Q: What does r2SCAN + SOC give for hole transport in cubic Hg3Te2Br2 (space group I213, #199)?
A: The largest ratio of power factor to scattering time at 300 K is 27 ×10¹⁰ W/(m K² s), the largest ratio of power factor to scattering time at 600 K is 41 ×10¹⁰ W/(m K² s) and the largest ratio of power factor to scattering time at 900 K is 45 ×10¹⁰ W/(m K² s).

Task: estimate the r2SCAN + SOC result for hole transport in monoclinic SnHgCu2Te3S (space group Cm, #8) (remark: The undoped crystal's own electrons and holes change the coefficient by 10 μV/K or more up to 10²⁰ per cm³ at 300 K, up to 10²⁰ at 600 K and up to 10²⁰ at 900 K, and the second set's often at heavier doping and lower temperature too. Those values, of which some even have their sign reversed, hang on the overlap, and on giving electrons and holes the same relaxation time. r2SCAN can close a real gap. HSE06 gives these bands a gap of 0.25 eV).
Answer: highest power factor normalised by the relaxation time at 600 K with a Seebeck coefficient of magnitude no less than 100 microvolts per K 20 ×10¹⁰ W/(m K² s)

Task: estimate the HSE06 + SOC result for electrons in LuRh3C (space group Pm-3m).
Answer: largest ratio of power factor to scattering time at 300 K 1.6 ×10¹⁰ W/(m K² s), largest ratio of power factor to scattering time at 600 K 6.0 ×10¹⁰ W/(m K² s) and largest ratio of power factor to scattering time at 900 K 11 ×10¹⁰ W/(m K² s)

Task: estimate the r2SCAN + SOC result for n-type carriers in tetragonal Sn2CdMgAs4 (space group I-4, #82) (remark: The undoped crystal's own electrons and holes change the coefficient by 10 μV/K or more up to 10¹⁸ per cm³ at 900 K, and the second set's often at heavier doping and lower temperature too. Those values hang on the gap, and on giving electrons and holes the same relaxation time. r2SCAN usually makes a gap too narrow. HSE06 gives these bands a gap of 0.80 eV).
Answer: largest ratio of power factor to scattering time at 300 K 0.84 ×10¹⁰ W/(m K² s), largest ratio of power factor to scattering time at 600 K 2.3 ×10¹⁰ W/(m K² s) and largest ratio of power factor to scattering time at 900 K 6.3 ×10¹⁰ W/(m K² s)

Task: estimate the r2SCAN + SOC result for n-type carriers in monoclinic InZnGeAs3 (space group Cm, #8) (remark: The undoped crystal's own electrons and holes change the coefficient by 10 μV/K or more up to 10¹⁸ per cm³ at 300 K, up to 10¹⁹ at 600 K and up to 10²⁰ at 900 K, and the second set's often at heavier doping and lower temperature too. Those values hang on the gap, and on giving electrons and holes the same relaxation time. r2SCAN usually makes a gap too narrow. HSE06 gives these bands a gap of 0.25 eV).
Answer: largest ratio of power factor to scattering time at 300 K 6.2 ×10¹⁰ W/(m K² s), largest ratio of power factor to scattering time at 600 K 20 ×10¹⁰ W/(m K² s) and largest ratio of power factor to scattering time at 900 K 37 ×10¹⁰ W/(m K² s)

Task: estimate the r2SCAN + SOC result for n-type carriers in monoclinic Na2HPO4 (space group P21/c, #14).
Answer: largest ratio of power factor to scattering time at 300 K 3.0 ×10¹⁰ W/(m K² s), largest ratio of power factor to scattering time at 600 K 8.3 ×10¹⁰ W/(m K² s) and largest ratio of power factor to scattering time at 900 K 15 ×10¹⁰ W/(m K² s)

Q: What does HSE06 + SOC give for holes in SrAg2S2 (space group P-3m1)?
A: The largest ratio of power factor to scattering time at 300 K is 18 ×10¹⁰ W/(m K² s), the largest ratio of power factor to scattering time at 600 K is 47 ×10¹⁰ W/(m K² s) and the largest ratio of power factor to scattering time at 900 K is 77 ×10¹⁰ W/(m K² s).

Task: estimate the HSE06 + SOC result for n-type carriers in trigonal GaSc2F9 (space group P-3m1, #164) (remark: The electrons are so heavy that they may hop rather than move in bands, which the calculation assumes).
Answer: largest ratio of power factor to scattering time at 300 K 28 ×10¹⁰ W/(m K² s), largest ratio of power factor to scattering time at 600 K 36 ×10¹⁰ W/(m K² s) and largest ratio of power factor to scattering time at 900 K 38 ×10¹⁰ W/(m K² s)

Task: estimate the HSE06 + SOC result for hole transport in tetragonal BeSiSb2 (space group I-42d, #122).
Answer: largest ratio of power factor to scattering time at 300 K 4.8 ×10¹⁰ W/(m K² s), largest ratio of power factor to scattering time at 600 K 17 ×10¹⁰ W/(m K² s) and largest ratio of power factor to scattering time at 900 K 37 ×10¹⁰ W/(m K² s)

Q: What does HSE06 + SOC give for n-type carriers in monoclinic Mo2MgO7 (space group P21, #4) (remark: The electrons are so heavy that they may hop rather than move in bands, which the calculation assumes)?
A: The largest ratio of power factor to scattering time at 300 K is 4.6 ×10¹⁰ W/(m K² s), the largest ratio of power factor to scattering time at 600 K is 4.7 ×10¹⁰ W/(m K² s) and the largest ratio of power factor to scattering time at 900 K is 4.5 ×10¹⁰ W/(m K² s).

Task: estimate the HSE06 + SOC result for electrons in LaInO3 (space group P63/mmc).
Answer: largest ratio of power factor to scattering time at 300 K 2.6 ×10¹⁰ W/(m K² s), largest ratio of power factor to scattering time at 600 K 7.4 ×10¹⁰ W/(m K² s) and largest ratio of power factor to scattering time at 900 K 13 ×10¹⁰ W/(m K² s)

Q: What does HSE06 + SOC give for holes in MgGaAlTe2Se2 (space group P1)?
A: The largest ratio of power factor to scattering time at 300 K is 13 ×10¹⁰ W/(m K² s), the largest ratio of power factor to scattering time at 600 K is 30 ×10¹⁰ W/(m K² s) and the largest ratio of power factor to scattering time at 900 K is 38 ×10¹⁰ W/(m K² s).